Simulation summary

CdI2-type hafnium ditelluride, calculated at 300 K by r2SCAN+rVV10 -> κ_L along a 7.6 W m⁻¹ K⁻¹, phonon thermal conductivity along b 7.6 W m⁻¹ K⁻¹, LTC along the c-axis 1.3 W m⁻¹ K⁻¹